PBEsol gives Sc2In2P3F3 [C2, No. 5] (+1.5% strain applied along the [010] axis) a mean electron mass of 0.22 electron masses.
r2SCAN predicts that SrCdBiI [R-3m] has a r2SCAN gap without the coupling of 0.20 eV.
r2SCAN+U predicts that Cs2PbFeI5F [Cm, No. 8] has a net moment of 0.00 μB per atom.
r2SCAN gives Rh6PtGa [C2/m, No. 12] an electrons per atom (filled shells, Ga 4p) of 2.2 and a band centre from the Fermi level (filled shells, Ga 4p) of -4.15 eV.